First-principles data

Compound & Symmetry & measured & Functional & Formation energy [eV per atom] \\
\hline
LiBa$_2$Sb & Fm$\bar{3}$m, cubic & - & r²SCAN+rVV10 & -0.71 \\
GaAl$_3$O$_6$ & R3, rhombohedral & - & r²SCAN+rVV10 & -3.06 \\
ScInGaN$_3$ & P3m1, trigonal & - & PBEsol & -0.67 \\
Fe$_2$AsS$_3$ & P2$_1$, monoclinic & - & r2SCAN & -0.37 \\
Na$_2$HgO$_2$ & I4/mmm, tetragonal & - & PBEsol & -1.11 \\
Zr$_2$SBr$_2$ & R$\bar{3}$m, rhombohedral & - & PBE & -1.39 \\
FeNiGe & Pnma & - & r2SCAN & -0.11 \\
MnFe$_3$ & Pm$\bar{3}$m, cubic & - & r²SCAN+rVV10 & 0.13 \\
Na$_2$CrO$_4$ & Fd$\bar{3}$m, cubic & Na2CrO4 (Cmcm): formation enthalpy -317.6 kcal/mol (298 K) & r2SCAN & -2.04 \\
phenacite-type Ge$_3$N$_4$ & - & Ge3N4 (phase not stated): formation enthalpy -15.7 kcal/mol (298 K) & r²SCAN+rVV10 & -0.23 \\
RbBiTi$_2$O$_6$ & R3m, rhombohedral & - & r²SCAN+rVV10 & -2.66 \\
HfZr$_2$Ti & P$\bar{6}$m2, hexagonal & - & r2SCAN & 0.06 \\